First-principles data

Na3Ce2AgSe6 (C2/m, #12) by r²SCAN+rVV10 shifted to the HSE06 gap → refractive index at 589 nm (along b) 1.51, refractive index at 589 nm (along a) 1.73, refractive index at 589 nm (perpendicular to the ab plane) 2.70